At the PET-OMat-S (machine-learned potential) level, Fe5Sb4 [I4/m] shows a cell volume per atom of 18.1 A^3/atom. At the DD-RSH-CAM level, a La-site vacancy (V$_{\mathrm{La}}$) in La$_{4}$Si$_{2}$O$_{7}$S$_{3}$ [I4$_{1}$/amd, no. 141] (16h site at (0, 0.01, 0.34)) (remark: further charges may be stable) shows an E$_{CBM}$ - E(3+/1+) of 3.65 eV, an E(1+/3-) - E$_{VBM}$ of 1.52 eV and an E$_{CBM}$ - E(1+/3-) of 2.92 eV. At the PBEsol level, a Li substitutional on Na (Li$_{\mathrm{Na}}$) (11-fold site) in Na$_{3}$CoO$_{2}$ [P4$_{2}$/mnm, no. 136] (substitution level 1/24) shows a net spin magnetization integrated over the cell of 16 μB and a maximum spin magnetic moment on a single atom of 1.646 μB. According to r2SCAN, Lu$_{3}$As$_{2}$Se [P-3m1, no. 164] has a spectral width of the indefinite-permittivity range of 0.00 eV and a mean ε2 over 800–2500 nm (interband only, no Drude term) of 4.3. According to r2SCAN, BaRhGe$_{3}$ [I4mm, no. 107] has a ρ(300 K) of 28.3 μΩ·cm. At the HSE06 level, a Ga substitutional on Al (Ga$_{\mathrm{Al}}$) (next to 6 Al and 6 Nb) in Nb$_{3}$Al$_{5}$ [P4/mmm, no. 123] (substitution level 1/20) shows a density of states N(E) averaged over approximately E$_{F}$ ± 0.4 eV of 0.342 states/eV per atom. At the r2SCAN level, LiDyS2 [R-3m] shows an electron Fröhlich parameter α$_{e}$ of 1.70, a polaron binding energy E$_{pol}$ (electron) of 74 meV, a m*$_{pol}$ (electron) of 0.66 mₑ, a hole–LO-phonon Fröhlich coupling α$_{h}$ of 2.53, a polaron binding energy E$_{p}$ (holes) of 111 meV and an effective mass of the hole polaron of 1.9 mₑ. According to LDA, TiPdAuIn [F-43m, no. 216] has a cell volume per atom of 16.5 A^3/atom.